First-principles data

| compound | space group | system | theory | remark | result | observed |
|---|---|---|---|---|---|---|
| CaCuO4Rh | C2/c, monoclinic | - | r2SCAN+U | - | distance between the nearest copper and oxygen atoms 1.95 Å; distance between the nearest rhodium and oxygen atoms 1.96 Å; distance between the nearest calcium and oxygen atoms 2.24 Å | - |
| BaSe3V | Cmc2_1, orthorhombic | - | r2SCAN+rVV10 | - | DOS at the Fermi level 0.043 per eV per atom | - |
| AgEuH6Ir | F-43m, cubic | - | r2SCAN | - | magnetization 0.87 T | - |
| BaPt2Y | P4/mmm, tetragonal | keeping the CaYPt2 lattice | LDA+SOC | - | density of states N(E) averaged over approximately E_F ± 0.2 eV 0.394 states/eV per atom; average electron speed at the Fermi level 6.124 10⁵ m/s | - |
| Na3Cr(PO4)2 | C2/m | - | HSE06 | - | theoretical E_g^dir 5.02 eV | - |
| As2LaPd | R-3m, rhombohedral | - | PBEsol+DMFT | - | long-time d-shell moment in the paramagnet (maximum over sites) 0.025 μ_B; max. instantaneous d moment 0.804 μ_B; quasiparticle mass renormalisation 1.013 | - |
| SnPO3F | P21/c | holes | HSE06 with spin–orbit coupling | - | Seebeck coefficient (1e+18 cm⁻³ doping, 900 K) 729 μV K⁻¹; Seebeck coefficient (1e+19 cm⁻³ doping, 900 K) 530 μV K⁻¹; Seebeck coefficient (1e+20 cm⁻³ doping, 900 K) 334 μV K⁻¹; Seebeck coefficient (1e+21 cm⁻³ doping, 900 K) 148 μV K⁻¹ | - |
| D019 Co3W | - | (0001) biaxial strain, ε = -1% | HSE06 | doubtful | softest optical mode frequency at q = 0 (negative if unstable) -191.4 1/cm | - |
| RbScS2 | R-3m | - | r2SCAN | - | CBM effective mass 0.72 m_0 | - |
| PtTa | Pmma, orthorhombic | - | PBEsol | - | ΔE_f -0.65 eV/atom | - |
| LaRhZn | C2/m, monoclinic | - | r2SCAN | - | Bader volume averaged over La sites 22.3 Å^3; Bader volume averaged over Rh sites 23.0 Å^3; Bader volume averaged over Zn sites 18.0 Å^3 | - |
| AlAu2Hf | Fm-3m, cubic | - | r2SCANh | - | unit-cell parameter a 6.565 Å | a = 6.55 Å (Cu2AlMn type, from two-phase alloy of this nominal composition, X-ray powder diffraction) |
| CuF6MgRh | P4_2nm, tetragonal | - | r2SCAN | - | elastic constant C11 118 GPa; elastic constant C12 95.7 GPa; elastic constant C13 92.4 GPa; elastic constant C33 166 GPa; elastic constant C44 25.6 GPa; elastic constant C66 69.6 GPa | - |
| AgNbO8P2 | C2/m, monoclinic | fluorine atom occupying an oxygen lattice site (FO), site multiplicity 4, Wyckoff letter i, coordinates 0.24, 0, 0.11 | r2SCAN with HSE06 band edges | further charges may be stable | peak emission energy E_em for hole capture at charge 0 (if radiative) 1.35 eV | - |
| (0001)-oriented Ho5Sb3 surface | P6_3/mcm, hexagonal | top layer half a plane of Ho, then Ho3Sb3 | r2SCAN+rVV10 | - | out-of-plane displacement of outer holmium atoms (positive away from the slab centre) -0.04 Å | - |
| Ba4LaMg5 | P4/mmm | - | r2SCAN | - | V/N 39.7 Å3/atom | - |
| PdPt2Y4 | R-3m, rhombohedral | - | r2SCAN | - | C_abs/V of a small sphere in water (400–700 nm) 30 μm²/μm³; C_abs/V of a small sphere in water (700–1350 nm) 7.2 μm²/μm³ | - |
| RhSn3V12 | Pmmm, orthorhombic | Sn-119 Mossbauer data | r2SCAN | - | mean isomer shift δ with respect to CaSnO3 or SnO2 1.46 mm/s | - |
| TiCoNiCu | F-43m | - | r2SCAN | - | Curie-Weiss temperature θ_CW -173 K | - |
| Al2GaInO6 | R3m, rhombohedral | zinc atom occupying an indium lattice site (ZnIn), 1 of 4 replaced | r2SCAN+rVV10 | - | theoretical width of the largest electronic gap close to E_F 2.988 eV; theoretical E_LUMO − E_HOMO 0.000 eV | - |
| AgCr4NiS8 | F-43m, cubic | - | PBEsol | doubtful; without LO-TO splitting | ω_max(Γ) 410 1/cm | - |
| AlInS8W2 | C2/m, monoclinic | C2/m chemical order, 0% hetero-pairs | SevenNet-0 (machine-learned potential) | - | ΔE_f -0.55 eV/atom | - |
| CaPb3Te4 | Cmmm, orthorhombic | - | r2SCAN+rVV10 | - | ΔE_f -0.83 eV/atom | - |
| Rh3Sn4 | C2/m, monoclinic | - | r2SCAN | - | ΔE_f -0.41 eV/atom | - |
| CaAl2Si2O7(OH)2·H2O | Pnma, orthorhombic | - | r2SCAN | - | Al 3p electron count per atom (filled states) 0.7; DOS-weighted average of E − E_VBM over occupied Al 3p states -4.13 eV; H 1s electron count per atom (filled states) 0.4; DOS-weighted average of E − E_VBM over occupied H 1s states -6.55 eV; Si 3p electron count per atom (filled states) 0.9; DOS-weighted average of E − E_VBM over occupied Si 3p states -4.33 eV | - |
| ordered Ba1.5Sr0.5Si | Pmc2_1, orthorhombic | at a temperature of 300 K | r2SCAN | - | frequency at 50% cumulative lattice thermal conductivity 27 1/cm; frequency at 90% cumulative lattice thermal conductivity 80 1/cm | - |
| Pb7Se3Te4 | R-3m, rhombohedral | ε_[0001] = +1.6%, uniaxial | PBE0 | - | theoretical electronic band gap 1.50 eV | - |
| Heusler Cu2InSm | - | - | r2SCAN | metallic, and in good metals electrons carry most of the heat | bulk/shear modulus ratio 2.32; longitudinal acoustic velocity 4.04 km s⁻¹; shear-wave speed c_s 2.11 km s⁻¹; average acoustic velocity 2.37 km s⁻¹; T_Debye 266 K; glass limit of κ_lat 0.66 W m⁻¹ K⁻¹ | - |
| BaSr2Au6 | P6/mmm | - | r2SCAN | - | ε_2 at 3 eV excluding the intraband (Drude) term 6.2; ε_2 at 5 eV excluding the intraband (Drude) term 4.8 | - |
| (001)-oriented Ba3I2Se4 surface | C2/c, monoclinic | top layer half a plane of Se, then I | r2SCAN+rVV10 | - | offset of occupied surface levels above the VB edge 0.33 eV; directionally averaged tensile surface stress 0.6 N/m | - |
| RbMgInBi2 | I-4m2 | - | r2SCAN+rVV10 | - | ΔE_f -0.43 eV/atom | - |
| CuNi2Pd | P4/mmm, tetragonal | - | r2SCAN | - | reflectivity for light of wavelength 450 nm 58 %; reflectivity for light of wavelength 550 nm 63 %; reflectivity for light of wavelength 633 nm 66 %; reflectivity for light of wavelength 650 nm 67 % | - |